First-principles data

Compound, Symmetry, Theory, Result
NbS, P-6m2, DFT-r2SCAN, cell volume V 31.26 Å³; number of formula units Z 1
Cu2PtSr, R3m, DFT-r2SCAN, cell volume V (hexagonal axes) 248.8 Å³; number of formula units Z 3; volume per atom 20.73 Å³
InPt2Sc3, P4/mmm, DFT (LDA), cell volume V 109.8 Å³; number of atoms in the cell 6
Ta2SnSeS4, P-1, r2SCAN+rVV10, cell volume V 693.8 Å³; number of formula units Z 4
AlScN2, P4/mmm, DFT (LDA), cell volume V 38.64 Å³; number of formula units Z 1
In5P4Sb, I-4, GFN1-xTB (tight binding), cell volume V (20 atoms) 555.5 Å³
Zn3HgS4, P-43m, r2SCAN+rVV10, cell volume V 166.1 Å³; number of formula units Z 1
NbLaBa2O6, I4/m, MACE-MPA-0+D3(BJ) (machine-learned potential), cell volume V (20 atoms) 327.2 Å³; volume per atom 16.36 Å³
La2NP, R-3m, vdW-DF2, cell volume V (hexagonal axes) 294.2 Å³; number of formula units Z 3
Cu2BaSe4, I41/a, MACE-MPA-0 (machine-learned potential), cell volume V 762.4 Å³; number of atoms in the cell 28
CoOF, Pmn21, r2SCANh, cell volume V 61.98 Å³; number of formula units Z 2
Al2Ga3InSb6, P3m1, DFT-r2SCAN, cell volume V 361.2 Å³; number of formula units Z 1